r²SCAN+rVV10 predicts that KScS2 (R-3m) has a cell volume (hexagonal axes) of 272.2 Å³ and a number of formula units Z of 3.
r²SCAN+SOC gives TaAg3Zn2 (P4/mmm) a conventional cell volume (6 atoms) of 96.65 Å³.